Calculations on F3Sb in Ama2 with r²SCAN+D4 yield a cell volume of 255.0 Å³, a number of atoms in the cell of 16 and a volume per atom of 15.94 Å³.